Computed values

Calculations on a TiV2O4(201) slab in Cmmm, orthorhombic (on: cation) with r2SCAN+U yield an E_ads(CO) on a metal or metalloid ion of -1.02 eV, an E_ads(H2O) on a metal or metalloid ion of -0.84 eV and a cation-site adsorption energy of CO relative to that of H2O of -0.18 eV.
With r2SCAN+U, we obtain for the (211) surface of Mg3RuW4O16 in P-1 an E_ads(CO) on a metal or metalloid ion of -1.65 eV.